r²SCAN predicts that Cu10HfSr [Pmmm, orthorhombic] has a reflectance (450 nm) of 53 %, a reflectance (550 nm) of 59 %, a reflectance (633 nm) of 64 % and a reflectance (650 nm) of 67 %. r²SCAN gives Cu5MgSc6 [Cmmm, orthorhombic] a reflectance (450 nm) of 37 %, a reflectance (550 nm) of 40 %, a reflectance (633 nm) of 47 % and a reflectance (650 nm) of 48 %. r²SCAN predicts that Nb2S [C2/m, monoclinic] has a reflectance (450 nm) of 50 %, a reflectance (550 nm) of 53 %, a reflectance (633 nm) of 55 % and a reflectance (650 nm) of 56 %. r²SCAN+rVV10 predicts that ordered HgTe0.5Se0.5 [R3m, rhombohedral] has a reflectance (450 nm) of 31 %, a reflectance (550 nm) of 36 %, a reflectance (633 nm) of 38 % and a reflectance (650 nm) of 38 %. r²SCAN predicts that ZnCuPtTi [F-43m, cubic] has a reflectance (450 nm) of 41 %, a reflectance (550 nm) of 52 %, a reflectance (633 nm) of 54 % and a reflectance (650 nm) of 56 %. r²SCAN gives Y2GeS [I41/amd] a reflectance (450 nm) of 35 %, a reflectance (550 nm) of 35 %, a reflectance (633 nm) of 37 % and a reflectance (650 nm) of 38 %. r²SCAN predicts that Ni2RuAl3 [P4/mmm] has a reflectance (450 nm) of 46 %, a reflectance (550 nm) of 49 %, a reflectance (633 nm) of 51 % and a reflectance (650 nm) of 52 %. r²SCAN predicts that Mg4YLa [F-43m, cubic] has a reflectance (450 nm) of 58 %, a reflectance (550 nm) of 61 %, a reflectance (633 nm) of 59 % and a reflectance (650 nm) of 58 %.